* ordered MgSe₀.₅S₀.₅ in No. 115, T/K = 600: r2SCAN meta-GGA frequency below which heat is carried in 100 nm grains (50%) 74 cm-1, frequency below which heat is carried in 100 nm grains (90%) 151 cm-1